Calculated properties

Q: What does r2SCAN+D3(BJ)-ATM give for a neutral Pd vacancy in NaLuPd6O8 (Pm-3) (32-atom cell)?
A: The calculated gap between filled and empty levels is 0.000 eV.

Q: What does DFT (r2SCAN) give for Cd₃IrO₆ (No. 163)?
A: The formation energy is -1.04 eV/atom.

Q: What does DFT (r2SCAN) give for VCr₁₄Mn (No. 65)?
A: The resistivity times mean free path along worst axis is 47.4 ×10⁻¹⁶ Ω m² and the spin polarisation of current is 10 %.

Q: What does DFT (r2SCAN) give for Ba₂₄TiNb₁₅O₆₄ (No. 160)?
A: The volume is 17.4 Å³/atom.